Compound	Symmetry	Functional	Remark	Result
Sr2MnSeO6	I4/m	r2SCAN	not the ground state	net magnetic moment 3.0 μB/formula unit
F8Fe2Sr	No. 97	PBE+U	-	total magnetic moment per formula unit 0.00 μB
AsCa2I	No. 166	r2SCAN	-	total spin moment 0.00 μB per formula unit
C2Co3O10Se2	No. 12	r²SCAN+U	-	net magnetic moment 0.00 μB per formula unit
Br8KNaNp2	No. 2	r²SCAN+U	-	magnetic moment 8.00 μB per formula unit
BeNi6P2	No. 189	r2SCAN	-	total spin moment 0.00 μB/formula unit
AsCaFeO5	No. 19	HSE06	-	magnetic moment per formula unit 0.00 μB
CaIr3	No. 160	r2SCAN	-	magnetic moment 0.00 μB/formula unit
As2Ga2MgS2Se2	No. 164	optB86b-vdW	-	magnetic moment per formula unit 0.00 μB
Cu2FePd8	No. 12	HSE06	-	magnetic moment 5.84 μB/formula unit
AlAs	Pbam	r²SCAN+rVV10	-	total spin moment per formula unit 0.00 μB
CoO5Sr3	No. 147	r2SCAN	-	magnetic moment 0.00 μB/formula unit
FeMn2Pd3	No. 47	LAK	not the ground state	magnetic moment 12.27 μB per formula unit
Heusler Au2InTm	-	r²SCAN+rVV10	other calculations of this phase find no net moment	net magnetic moment 1.63 μB per formula unit
Cs3GaO3	No. 12	r²SCAN+U	-	total magnetic moment per formula unit 0.00 μB
InPrS4Sr	No. 62	r²SCAN+rVV10	4f moments left out	magnetic moment 0.00 μB/formula unit
CoCuPd6	No. 225	r2SCAN	-	total spin moment 3.90 μB per formula unit
KGaO2 (potassium metagallate)	No. 92	r2SCAN	-	total spin moment 0.00 μB per formula unit
C3Nb4Tl2	No. 164	r²SCAN+rVV10	-	total magnetic moment 0.00 μB per formula unit
Na3SeF	Pm-3m	r2SCAN	-	magnetic moment 0.00 μB/formula unit
NbAs2 (niobium diarsenide)	No. 12	r2SCAN	-	net moment m per formula unit 0.00 Bohr magnetons
3R-niobium(IV) selenide	-	r²SCAN+rVV10	the magnetic order is undecided	net magnetic moment 0.9 μB per formula unit
Ir3Os	No. 221	r2SCAN	-	total spin moment per formula unit 0.00 μB
KTiPSe5	C2/m	r²SCAN+rVV10	-	total magnetic moment 0.00 μB per formula unit
double perovskite Sr2NiTeO6	C2/m	PBEsol	other calculations of this phase find no net moment	total spin moment per formula unit 2.0 μB
NiPt2Zn	No. 139	r2SCAN	-	total magnetic moment per formula unit 1.37 μB
AmCrO4Sr	No. 107	r²SCAN+U	-	total spin moment 0.00 μB per formula unit
GeK2Se3	No. 2	HSE06+D3	-	magnetic moment per formula unit 0.00 μB
AlCo4Fe	No. 12	r²SCAN+rVV10	-	magnetic moment 9.63 μB per formula unit
Se3Zr2	No. 15	r2SCAN	-	total magnetic moment 0.00 μB/formula unit
Cl8Na7Tl	No. 123	r²SCAN+rVV10	-	net magnetisation 0.00 μB per formula unit
MgNi2Si	No. 59	PBE	-	total magnetic moment per formula unit 0.00 μB